Simulation summary

According to r²SCAN, K2Ca2SbBi (P4mm) has an average volume per atom of 40 Å³/atom.